First-principles data

Compound	Symmetry	System	Method	Frequency at 50% cumulative lattice thermal conductivity [cm-1]	Frequency at 90% cumulative lattice thermal conductivity [cm-1]
tetragonal ZnCdMg6O8	No. 123	absolute temperature 300 K	DFT-r2SCAN	65	277
BiAlO3	Pmc21	at 300 K	DFT-r2SCAN	54	323
Ca2RhTiO6	P21/c	at 300 K	DFT-r2SCAN	84	200
trigonal Mn2ZnO6	No. 162	absolute temperature 300 K	r2SCAN+U	87	231
rhombohedral SnCaN2	No. 166	absolute temperature 600 K	DFT-r2SCAN	112	270
rhombohedral VGa3O7	No. 160	absolute temperature 300 K	DFT-r2SCAN	67	210
langasite-type HfGa5La3O14	-	absolute temperature 300 K	DFT-r2SCAN	57	269
RbFeS2	C2/c	at 300 K	r2SCAN+rVV10	54	204
orthorhombic barium aluminate	No. 40	absolute temperature 300 K	DFT-r2SCAN	219	555
rhombohedral RhBiO3	No. 161	absolute temperature 300 K	DFT-r2SCAN	45	188
YZrO3	C2	at 300 K	DFT-r2SCAN	53	142
brookite titanium dioxide	-	absolute temperature 300 K	DFT-r2SCAN	94	267
monoclinic BSF	No. 11	absolute temperature 600 K	r2SCAN+rVV10	154	403
tetragonal NbLaNaKO5	No. 129	absolute temperature 300 K	DFT-r2SCAN	51	309
Ca2RuSbO6	P21/c	at 600 K	DFT-r2SCAN	80	227
monoclinic Mo2InBi3O12	No. 15	absolute temperature 300 K	DFT-r2SCAN	38	303
Sm2O2Se	P-3m1	at 600 K	DFT-r2SCAN	79	133
Al2S3	I41/amd	at 600 K	DFT-r2SCAN	66	182
Tb3FeAlS7	P63	at 300 K	DFT-r2SCAN	33	146
triclinic MnYGeO5	No. 2	absolute temperature 300 K	r2SCAN+U	66	288
cubic PtCo2S4	No. 227	absolute temperature 600 K	DFT-r2SCAN	54	195
monoclinic AlNdGe2O7	No. 14	absolute temperature 600 K	DFT-r2SCAN	61	148
ZnFeTi(PO4)3	R3c	at 300 K	r2SCAN+U	59	242
tetragonal Bi2NdO4Br	No. 123	absolute temperature 600 K	DFT-r2SCAN	53	303